First-principles data

When Ba2NiPt4Sn3 [P-4m2] is calculated with r²SCAN, the calculated electronic band gap is 0.00 eV.
We ran r²SCAN on CaMgCuGa [C2/m] and found that its atomic volume is 20.8 Å3/atom.
We ran HISS on the Mg_{Ag}[0] defect (8-fold site) in Mg2Sc3Ag3 [P-1] (32-atom cell) and found that its DOS near E_F (about ±0.4 eV) is 0.494 states/eV per atom.
We ran r²SCAN+rVV10 on ordered GeTe0.25Se0.75 [R3m] (at 300 K) and found that its lattice thermal conductivity along the a axis is 2.4 W/m·K, its κ_ph ∥ b is 2.4 W/m·K and its phonon thermal conductivity parallel to c is 1.7 W/m·K.
When β-barium tetraborate is calculated with r²SCAN, the bulk modulus K is 174 GPa.
When ZrPtS2Se2 [Pm] is calculated with r²SCAN+D3(BJ), the density ρ is 6.421 g/cm3, the average nearest-neighbor distance ⟨d_NN⟩ is 2.482 Å, the average distance d_avg from Pt to the 6 nearest atoms is 2.490 Å and the average distance d_avg from Zr to the 6 nearest atoms is 2.618 Å.
We ran r²SCAN+rVV10 on Cs2NpPuSe4 [P2/m] and found that its electron band mass is 9.10 m₀.
When V2GaSn2 [Cmce] is calculated with r²SCAN, the Sn 5s PDOS per atom integrated over occupied states is 1.4, the occupied Sn 5s band center relative to the Fermi level is -7.59 eV, the Sn 5p PDOS per atom integrated over occupied states is 2.7 and the occupied Sn 5p band center relative to the Fermi level is -3.52 eV.